{"formula": "WRu2Ag", "sg": "Cmcm", "xc": "HSEsol", "unit-cell volume [Å³]": 229.7, "number of atoms in the cell": 16, "volume per atom [Å³]": 14.36}
{"formula": "Ba2MgS2Br2", "sg": "I4/mmm", "xc": "BLYP+D3(BJ)", "unit cell volume [Å³]": 409.0, "number of atoms in the cell": 14}
{"formula": "sapphire (Al2O3)", "xc": "PBEsol", "volume of the conventional unit cell (hexagonal axes, 30 atoms) [Å³]": 257.5}
{"formula": "hexagonal MnNiGe", "xc": "r2SCAN", "cell volume [Å³]": 78.42, "number of formula units Z": 2}
{"formula": "SrC2-II", "sg": "C2/c", "xc": "SCAN+rVV10", "unit cell volume [Å³]": 227.7, "number of atoms in the cell": 12}
{"formula": "Sc2YN3", "sg": "I4/mmm", "xc": "r2SCAN", "unit cell volume (12 atoms) [Å³]": 150.8}
{"formula": "ordered Cd0.75Hg0.25Te", "sg": "P-43m", "xc": "PET-OMAD-S (machine-learned potential)", "unit cell volume (8 atoms) [Å³]": 274.8}
{"formula": "ScAlGe", "sg": "I4/mmm", "xc": "LDA", "unit cell volume [Å³]": 203.4, "number of atoms in the cell": 12}
{"formula": "Mg2CoNi2Zn5", "sg": "P4/mbm", "xc": "r2SCAN", "conventional cell volume [Å³]": 280.6, "number of atoms in the cell": 20, "volume per atom [Å³]": 14.03}
{"formula": "GaB2PAs2", "sg": "P3m1", "xc": "r²SCAN+D3(BJ)", "unit-cell volume (Z = 1) [Å³]": 94.30}
{"formula": "Be2(NH3)B4N4F4", "sg": "P3", "xc": "r²SCAN+rVV10", "unit cell volume (18 atoms) [Å³]": 180.7, "volume per atom [Å³]": 10.04}
{"formula": "Sr3Ca3Ga4As8", "sg": "C2", "xc": "PBEsol", "unit-cell volume [Å³]": 901.0, "number of formula units Z": 2}
{"formula": "Cs2LuScS4", "sg": "R-3m", "xc": "r2SCAN", "cell volume (hexagonal axes) [Å³]": 645.1, "number of formula units Z": 3}
{"formula": "MgCuO2", "sg": "Cmme", "xc": "MACE-MPA-0 (machine-learned potential)", "volume of the unit cell [Å³]": 156.9, "number of atoms in the cell": 16}
{"formula": "Na2BaUOS4", "sg": "Pm", "xc": "r2SCAN", "unit-cell volume (Z = 1) [Å³]": 210.5}
{"formula": "RbCdSbCl6", "sg": "P312", "xc": "LDA", "remark": "doubtful: it relaxed to a cell whose proportions differ from the given one's by over 8%", "cell volume (9 atoms) [Å³]": 252.0}
{"formula": "MgCrTeO6", "sg": "P-31c", "xc": "r2SCAN", "unit cell volume (Z = 2) [Å³]": 183.4}
{"formula": "Zr4C3N", "sg": "Pm-3m", "xc": "PBEsol", "conventional cell volume (Z = 1) [Å³]": 100.1, "volume per atom [Å³]": 12.51}
{"formula": "MnNi3", "sg": "I4/mmm", "xc": "PBEsol", "remark": "not the ground state", "volume of the unit cell [Å³]": 85.73, "number of formula units Z": 2}
{"formula": "CuPt-ordered Ga2PAs", "xc": "GFN1-xTB (tight binding)", "unit cell volume (hexagonal axes) [Å³]": 277.9, "number of formula units Z": 3, "volume per atom [Å³]": 23.16}
{"formula": "TlPt2O4", "sg": "P-1", "xc": "r2SCAN", "cell volume (Z = 2) [Å³]": 181.0}
{"formula": "MgGeNSb", "sg": "P3m1", "xc": "PBE", "volume of the conventional unit cell [Å³]": 85.23, "number of atoms in the cell": 4, "volume per atom [Å³]": 21.31}
{"formula": "ScZr3C3", "sg": "C2/m", "xc": "r²SCAN+rVV10", "volume of the conventional unit cell [Å³]": 1255, "number of formula units Z": 12}
{"formula": "NaCaSb", "sg": "P4/nmm", "xc": "PBEsol", "unit cell volume [Å³]": 203.5, "number of formula units Z": 2, "volume per atom [Å³]": 33.92}